Calculated properties

Compound & Symmetry & Method & Result \\
\hline
Ba$_8$P$_3$NBr$_4$ & R$\bar{3}$m & r2SCAN+SOC & valence spin splitting 0.00 meV; valence spin splitting coefficient α 0.00 eV Å; conduction spin splitting 0.00 meV; conduction spin splitting coefficient α 0.00 eV Å \\
TaOBr$_2$Cl & C2/m & r2SCAN+SOC & valence spin splitting 0.00 meV; valence spin splitting coefficient α 0.00 eV Å; conduction spin splitting 0.00 meV; conduction spin splitting coefficient α 0.00 eV Å \\
Zn(IO$_3$)(OH) & Cc & r2SCAN+SOC & valence spin splitting 13 meV; conduction spin splitting 45 meV; conduction spin splitting coefficient α 0.25 eV Å \\
SrNb2V2O11 & Cm & r2SCAN+SOC & valence spin splitting 0.00 meV; conduction spin splitting 3 meV; conduction spin splitting coefficient α 0.13 eV Å \\
K$_2$TeClF$_5$ & P2$_1$/c & r2SCAN+SOC & valence spin splitting 0.00 meV; valence spin splitting coefficient α 0.00 eV Å; conduction spin splitting 0.00 meV; conduction spin splitting coefficient α 0.00 eV Å \\
Na2UMo2O10 & P212121 & r2SCAN+SOC & valence spin splitting 0.00 meV \\
ordered Rb$_{0.6}$Li$_{0.4}$F & I4/mmm & r2SCAN+SOC & valence spin splitting 0.00 meV; valence spin splitting coefficient α 0.00 eV Å; conduction spin splitting 0.00 meV; conduction spin splitting coefficient α 0.00 eV Å \\
UO$_2$Br$_2$ & Pnma & r2SCAN+SOC & valence spin splitting 0.00 meV; valence spin splitting coefficient α 0.00 eV Å; conduction spin splitting 0.00 meV; conduction spin splitting coefficient α 0.00 eV Å \\
K$_3$TlCr$_2$O$_8$ & P$\bar{3}$m1 & r2SCAN+SOC & valence spin splitting 0.00 meV; valence spin splitting coefficient α 0.00 eV Å; conduction spin splitting 0.00 meV; conduction spin splitting coefficient α 0.00 eV Å \\
ScWN$_3$ & R3c & r2SCAN+SOC & valence spin splitting 35 meV; conduction spin splitting 180 meV \\
C$_8$H$_8$ClN$_3$S & P$\bar{1}$ & r2SCAN+SOC & valence spin splitting 0.00 meV; valence spin splitting coefficient α 0.00 eV Å; conduction spin splitting 0.00 meV; conduction spin splitting coefficient α 0.00 eV Å \\
Sb$_2$Si$_3$O$_9$ & P6$_3$/m & r2SCAN+SOC & valence spin splitting 0.00 meV; valence spin splitting coefficient α 0.00 eV Å; conduction spin splitting 0.00 meV; conduction spin splitting coefficient α 0.00 eV Å \\